Computed values

We ran r2SCAN on RhCu3 (Pm-3m) and found that its energy above the convex hull is 41 meV per atom, its cohesive energy is 4.24 eV per atom, its DOS(EF) is 0.72 per eV per atom, its unrenormalized Sommerfeld coefficient γ0 is 6.84 mJ/(mol K²) and its ρ is 10.05 g/cm^3.